Calculated properties

a-(HfO$_{2}$)$_{0.647}$(Al$_{2}$O$_{3}$)$_{0.116}$(ZrO$_{2}$)$_{0.197}$(Nb$_{2}$O$_{5}$)$_{0.04}$ was studied in r²SCAN+rVV10 (remark: a learned potential made the glass; this method failed its lab check; its conductivities tend to be low), where its Allen-Feldman thermal conductivity (100 K) equals 0.392 W/(m K), its Allen-Feldman thermal conductivity (150 K) equals 0.555 W/(m K), its Allen-Feldman thermal conductivity (200 K) equals 0.682 W/(m K), its Allen-Feldman thermal conductivity (250 K) equals 0.775 W/(m K), its Allen-Feldman thermal conductivity (400 K) equals 0.932 W/(m K) and its Allen-Feldman thermal conductivity (500 K) equals 0.981 W/(m K).
Hf$_{3}$PtCu$_{2}$ (P$\bar{3}$m1, No. 164) was studied in r2SCAN meta-GGA, where its states at Fermi level with spin-orbit coupling equals 0.82 per eV per atom and its cohesive energy with spin-orbit coupling equals 5.61 eV/atom.
Within HSE06 hybrid DFT, N migration by the interstitial mechanism in WS2 (bulk 2H, charge -1) (remark: this method missed its lab check) is found to have a migration barrier (within the (0 0 1) plane) of 2.77 eV.
BaNi$_{3}$Al$_{2}$ (P6/mmm, No. 191) was studied in r2SCAN meta-GGA, where its wavelength (dip in reflectance) equals 440 nm and its reflectance (dip in reflectance) equals 38 %.
The (21-1) surface of Dy2Hg3 (P21/m) was studied in r2SCAN meta-GGA, where its surface energy equals 0.9 J/m².
Within HSE06 hybrid DFT, TaVO5 (Pnma) is found to have a calculated least direct gap of 3.57 eV.
Within r2SCAN meta-GGA, AlP (P6$_{3}$cm, No. 185) is found to have a net moment of 0.0 μB per atom.
Ru$_{4}$Pd$_{4}$Ni (I4/mmm, No. 139) (+3% strain along the [001] axis, no transverse cell relaxation) was studied in r²SCAN+rVV10, where its density of states within about 0.2 eV of the Fermi level equals 1.497 states/eV per atom.
Within r2SCAN meta-GGA, LaCoNi (P$\bar{6}$m2, No. 187) is found to have a resistivity times mean free path along worst axis of 125 ×10⁻¹⁶ Ω m².
Within r2SCAN meta-GGA, Y$_{6}$Ga$_{2}$S (P2$_{1}$/c, No. 14) is found to have a nearest neighbours (Y–S) of 2.70 Å and a nearest neighbours (Y–Ga) of 2.96 Å.
Cs2InH5 (P4/mmm) (+2% uniaxial strain along [110]) was studied in TASK, where its mean electron mass equals 0.47 electron masses.
Within r2SCAN meta-GGA, CsMoN$_{2}$ (Fd$\bar{3}$m, No. 227) is found to have a shear modulus of 31 GPa and a Young's modulus of 85 GPa.
Within r2SCAN meta-GGA, Sc5NiIn4 (P4/mmm) is found to have an absorption of a small sphere in water (400 to 700 nm) of 15 μm²/μm³ and an absorption of a small sphere in water (700 to 1350 nm) of 7.8 μm²/μm³.
Within PET-OMat-S (machine-learned potential), Cd$_{2}$Pb$_{3}$S$_{3}$Se$_{2}$ (R$\bar{3}$m, No. 166) (remark: without LO-TO splitting) is found to have a top optical phonon of 233 cm⁻¹.
dyscrasite (Ag$_{3}$Sb) (Pmm2, No. 25) was studied in r2SCAN meta-GGA, where its width of hyperbolic range equals 0.00 eV and its mean interband ε2 from 800 to 2500 nm equals 37.
The random-alloy phase of Pd$_{0.25}$Pt$_{0.75}$S (P4$_{2}$/m, No. 84) was studied in HSE06 hybrid DFT, where its gaps to the conduction edge at other points (near k = (0.29, 0.39, 0.5)) equals 1.39 eV.
Within r²SCAN+rVV10, Ag(111) on top of YCu$_{5}$(0001) is found to have a work of separation of 2.81 J/m², a shortest distance across of 2.65 Å and a contact potential of -0.106 eV.
BiSc$_{6}$S$_{4}$ (Cmcm, No. 63) was studied in r2SCAN meta-GGA, where its colour CIELAB (L*) equals 76, its colour CIELAB (a*) equals 0.00, its colour CIELAB (b*) equals 22 and its colour CIELAB (C*) equals 22.
The (010) surface of fergusonite LuNbO4 (C2/c) (ending in 2 O over Lu, from the bulk band edges) was studied in HSE06 hybrid DFT, where its surface electron affinity equals 3.4 eV.
Within r2SCAN meta-GGA, La$_{2}$Sn (I4/mmm, No. 139) is found to have an absorption of a small sphere in water (400 to 700 nm) of 13 μm²/μm³ and an absorption of a small sphere in water (700 to 1350 nm) of 4.6 μm²/μm³.
A (011) slab of La$_{5}$AuSe$_{4}$ (Immm, No. 71) (a half-occupied layer of Au termination above La) was studied in r²SCAN+rVV10, where its outer atoms move out from slab middle (Au) equals -0.04 Å.
Within r2SCAN meta-GGA, Ti$_{4}$PN$_{2}$S (P$\bar{6}$m2, No. 187) is found to have a mean Bader basin volume (Ti) of 8.7 Å³, a mean Bader basin volume (P) of 19.4 Å³, a mean Bader basin volume (N) of 11.9 Å³ and a mean Bader basin volume (S) of 18.9 Å³.
Within r2SCAN meta-GGA, a neutral Hg vacancy (site 3 of 7) in CdHg7S4Se4 (Pm) (32-atom cell, from the pure elements) is found to have a defect formation energy of 2.3 eV.
Ti$_{2}$MoS$_{4}$Se$_{2}$ (P3m1, No. 156) was studied in OFR2 (remark: doubtful: it includes the strain energy of another functional's geometry), where its energy of formation equals -1.1 eV per atom.